DFT results

Crystal; Space group; Theory; Magnetic moment [μB per formula unit]
Ta₃VRu₂; Cmmm; DFT-PBE; 0.00
CoNi; R-3m; optB86b-vdW; 2.21